Compound & Space group & Functional & Result \\
\hline
In$_2$Al$_3$P$_4$As & R3m, #160 & DFT-PBEsol & cell volume V (hexagonal axes) 684.7 Å³; number of formula units Z 3 \\
La$_2$YGa$_3$N$_6$ & C2, #5 & DFT-PBEsol & cell volume V (Z = 2) 347.2 Å³; volume per atom 14.47 Å³ \\
NaLiV2Se3S & C2/m & r²SCAN+D3(BJ) & cell volume V (32 atoms) 539.9 Å³ \\
rhombohedral Bi$_2$Se$_3$ & R$\bar{3}$m, #166 & DFT (LDA) & cell volume V (hexagonal axes, Z = 3) 418.2 Å³ \\
PbSnS$_2$ & Pmmn, #59 & PET-OMat-S (machine-learned potential) & cell volume V (Z = 2) 208.2 Å³ \\
L12 Pd$_3$Sn & Pm$\bar{3}$m, #221 & DFT-PBEsol & cell volume V (4 atoms) 62.79 Å³; volume per atom 15.70 Å³ \\
double perovskite Ba$_2$DySbO$_6$ & - & DFT-r2SCAN & cell volume V (40 atoms) 602.7 Å³ \\
Nb$_3$Pd & Pm$\bar{3}$n, #223 & rSCAN & cell volume V (Z = 2) 138.0 Å³; volume per atom 17.25 Å³ \\